Calculated properties

With BEEF-vdW, we obtain for trigonal SrZnCu$_2$As$_2$ in P$\bar{3}$m1, no. 164 a volume of 19.2 Å³ per atom.

Calculations on tetragonal SrAg$_2$O$_2$ in I4$_1$/amd, no. 141 with HSE06 (remark: doubtful: two programs disagree under PBEsol) yield a lowest optical phonon at the zone centre (negative if imaginary) of -68.22 cm⁻¹.

Calculations on tetragonal Zr$_2$NbIr in P4/mmm, no. 123 with r2SCAN yield a width of hyperbolic range of 0.00 eV and a mean interband ε2 from 800 to 2500 nm of 49.

Calculations on tetragonal Mg$_{14}$NiCoO$_{16}$ in P4/mmm, no. 123 with r2SCAN+U yield an energy above hull of 1 meV/atom and a density of 3.98 g/cm³.

Calculations on monoclinic CaCu$_2$ in C2/m, no. 12 with r2SCAN yield a plasma frequency of 5.15 eV, a rms Fermi velocity of 6.56 ×10⁵ m/s, a resistivity times mean free path of 12.8 ×10⁻¹⁶ Ω m², a lowest plasma frequency of 3.87 eV, a highest plasma frequency of 5.71 eV and a resistivity times mean free path along best axis of 10.3 ×10⁻¹⁶ Ω m².

Calculations on YbPdBi in F-43m with r2SCAN+rVV10 yield a calculated band gap with spin-orbit coupling of 0.00 eV.

With r2SCAN+U, we obtain for ZnFeSnO4 in P4122 an energy of formation of -1.75 eV per atom.

With r2SCAN+U, we obtain for TlCuPdF5 in Imma an electrons per atom (filled shells, Tl 6s) of 1.9, a band centre from the valence band top (filled shells, Tl 6s) of -3.61 eV, an electrons per atom (filled shells, Tl 6p) of 0.4, a band centre from the valence band top (filled shells, Tl 6p) of -5.07 eV, an electrons per atom (filled shells, Cu 3d) of 9.1 and a band centre from the valence band top (filled shells, Cu 3d) of -4.96 eV.